r2SCAN+rVV10 gives InP(110) on top of LaSF(101), coincidence cell 4 a work of separation of 0.672 J/m², a shortest distance across of 2.39 Å and an interface dipole of 0.200 eV.

r2SCAN+rVV10 predicts that trigonal La2O3(0001) on top of Mg2Sn(110) has a work of separation of 0.93 J/m², a shortest distance across of 1.98 Å and an interface dipole of -1.24 eV.

r2SCAN+rVV10 predicts that Ag(001) on Co-ended CoSi(111) (FeSi structure) has a work of separation of 2.12 J/m², a work of adhesion (at most twice the metal's surface energy) of 2.12 J/m², a contact angle of 50 degrees and a spacing of 1.62 Å.

r2SCAN+rVV10 predicts that Cr3C(010) on top of Ni2Si(101) has a work of separation of 5.13 J/m², a shortest distance across of 2.25 Å and a contact potential of -0.781 eV.

r2SCAN+rVV10 predicts that In4Sn3O12(001) on top of Y6WO12(10-11) has a work of separation of 3.40 J/m², a shortest distance across of 2.05 Å and an interface dipole of 2.53 eV.

r2SCAN+rVV10 gives SrTe(100) on top of NdPdBi(100) a work of separation of 1.27 J/m², a shortest distance across of 2.93 Å and an interface dipole of -1.01 eV.

r2SCAN+rVV10 predicts that Pd3Te2(010) on top of Ru(10-10) has a work of separation of 3.28 J/m², a shortest distance across of 2.58 Å and a contact potential of 0.0207 eV.

r2SCAN+rVV10 gives Cmcm CaAg(010) on Fm-3m Mg2Sn(111) (remark: this method failed a lab check: work of separation) a work of separation of 1.10 J/m².

r2SCAN+rVV10 gives P63mc CdSe(10-10) on P4/ncc Sr3SiO5(101) a work of separation of 0.89 J/m², a shortest distance across of 2.11 Å and an interface dipole of 1.72 eV.

r2SCAN+rVV10 predicts that Cmcm ZrGe2(010) on Pm-3m HoMg(100) has a work of separation of 3.68 J/m², a shortest distance across of 2.95 Å and a contact potential of 2.26 eV.

r2SCAN+rVV10 gives Nb21S8(110) on top of ScB2(11-20) a work of separation of 4.27 J/m², a shortest distance across of 2.36 Å and a contact potential of -0.01 eV.

r2SCAN+rVV10 predicts that ThGe(100) on top of CuAu3(100), coincidence cell 2 has a work of separation of 2.47 J/m², a shortest distance across of 2.39 Å and a contact potential of -1.13 eV.